Computed values

In3GaAlAs5 [Imm2] was studied in DFT-PBEsol, where its shear modulus (Hill average) equals 30.99 GPa, its Young's modulus (Hill average) equals 79.46 GPa, its Poisson's ratio (Hill average) equals 0.282, its Vickers hardness (empirical estimate) equals 4.680 GPa, its longitudinal speed of sound in a polycrystal equals 4.416 km/s and its transverse speed of sound in a polycrystal equals 2.433 km/s.